{"compound": "Y₂AuAl", "space_group": "Amm2", "method": "DFT-r2SCAN", "N(EF) including spin-orbit coupling [per eV per atom]": 0.70}
{"compound": "Pd₅HgP", "space_group": "P4/mmm", "method": "DFT-r2SCAN", "N(EF) including spin-orbit coupling [per eV per atom]": 0.35}
{"compound": "WMoRuIr", "space_group": "Pmmm", "method": "DFT-r2SCAN", "N(EF) including spin-orbit coupling [per eV per atom]": 0.75}
{"compound": "Hf4C3", "space_group": "R-3m", "method": "DFT-r2SCAN", "N(EF) including spin-orbit coupling [per eV per atom]": 0.38, "SOC-corrected cohesive energy [eV per atom]": 7.66}
{"compound": "YAuAl₃", "space_group": "Pnma", "method": "DFT-r2SCAN", "N(EF) including spin-orbit coupling [per eV per atom]": 0.28}
{"compound": "CaTiPt", "space_group": "P4/nmm", "method": "DFT-r2SCAN", "N(EF) including spin-orbit coupling [per eV per atom]": 0.89, "SOC-corrected cohesive energy [eV per atom]": 4.75}
{"compound": "LiV₃I₈", "space_group": "R3̄m", "method": "r²SCAN+U+rVV10", "N(EF) including spin-orbit coupling [per eV per atom]": 0.46}
{"compound": "CrPt₃Cu₂", "space_group": "Cmmm", "method": "DFT-r2SCAN", "N(EF) including spin-orbit coupling [per eV per atom]": 0.66, "SOC-corrected cohesive energy [eV per atom]": 4.72}
{"compound": "Fe₃Rh₃Ir₂", "space_group": "Pmmm", "method": "DFT-r2SCAN", "N(EF) including spin-orbit coupling [per eV per atom]": 0.76, "SOC-corrected cohesive energy [eV per atom]": 5.41}
{"compound": "Tm₂Au₂In", "space_group": "P4/mbm", "method": "DFT-r2SCAN", "N(EF) including spin-orbit coupling [per eV per atom]": 0.53}
{"compound": "CaAu₄In", "space_group": "Cmmm", "method": "DFT-r2SCAN", "N(EF) including spin-orbit coupling [per eV per atom]": 0.33}
{"compound": "ScPt₃Si₂", "space_group": "C2/m", "method": "DFT-r2SCAN", "N(EF) including spin-orbit coupling [per eV per atom]": 0.40, "SOC-corrected cohesive energy [eV per atom]": 5.78}